| Formula | Space group | Functional | Remark | Total spin moment [μB per formula unit] |
|---|---|---|---|---|
| triclinic Hf-Mn-Fe-Co compound Hf4Mn2Fe3Co3 | P-1, triclinic | HSE06 | another spin order may be lower | 14.52 |